Simulation summary

formula  symmetry  case  method  result  experiment
MgZnO₂  Cmmm  -0.75% equibiaxial strain in (001)  DFT (PBEsol)  lowest optical phonon frequency at Γ (imaginary shown as negative) 65.66 cm^-1; κl,avg (300 K) 25.78 W/(m K); mean κ_lat of the monoisotopic crystal at T = 300 K 27.36 W/(m K)  -
rock-salt tin monotelluride  Fm-3m  valence-band holes  HSE06 + SOC  largest ratio of power factor to scattering time at 300 K 48 ×10¹⁰ W/(m K² s); largest ratio of power factor to scattering time at 600 K 110 ×10¹⁰ W/(m K² s); largest ratio of power factor to scattering time at 900 K 170 ×10¹⁰ W/(m K² s)  -
InGaO₃  R-3  magnesium atom occupying an indium lattice site, optimal growth conditions for forming the defect  r2SCAN with HSE06 band edges  formation energy ΔEf with the Fermi level at the center of the bandgap 1.26 eV  -
TlNiCrCl₆  P312  -  r2SCAN+U+rVV10  AFM ordering temperature (TN) 20 K; mean-field ordering temperature 41 K; paramagnetic Curie temperature θp -39 K; total magnon bandwidth W_mag 11 meV; speed of the fastest magnons 1.7 km s⁻¹; lowest magnon propagation speed 0.69 km s⁻¹  -
potassium palladium(II) chloride (K₂PdCl₄)  P4/mmm  -  HSE06 hybrid DFT  high-frequency dielectric constant 2.66; index of refraction 1.63; Δn 0.153; sub-bandgap reflectance 0.057; high-frequency polarizability α∞ 16.7 Å³ per formula unit  refractive index = 1.523 (at 589 nm, along c)
Ca2MnHfO6  P21/c  -  r2SCAN+U  total magnetic moment per atom 0.0 Bohr magnetons per atom  -
ZnSi2As2  I41/amd  -  r2SCAN+rVV10  shear modulus G 49 GPa; elastic modulus (E) 122 GPa  -
TiOBr  Pmmn  at 600 K  r2SCAN+U+rVV10  median heat-carrier MFP 6.6 nm; median heat-carrier speed 2.9 km s⁻¹; τ_median of heat-conducting phonons 2.7 ps  -
PdIr₂F₉  P321  -  r2SCAN meta-GGA  T_Curie 78 K; mean-field ordering temperature 181 K; total magnon bandwidth W_mag 406 meV  -
Sc₂AuIn  P4/mmm  under an applied pressure of 2 GPa  PET-OMat-S (machine-learned potential)  lowest optical phonon frequency at Γ (imaginary shown as negative) 71.01 cm^-1  -
Ca₃IrAl₃Si₂ (10-10) surface  P-62m  5.9 Å thick film  DFT (PBEsol)  E_vac − EF 3.3 eV  -
vanadyl trifluoride (VOF₃)  Pna2₁  -  r2SCAN+rVV10  effective hole mass parallel to b 11 m₀; effective hole mass along the crystallographic c axis 20 m₀  -